First-principles data

- IrPdCuGa (space group F4̄3m): MS2 unit cell volume (Z = 4) 212.9 Å³
- NiRhAl (space group P3̄m1): r2SCAN meta-GGA unit cell volume (6 atoms) 74.76 Å³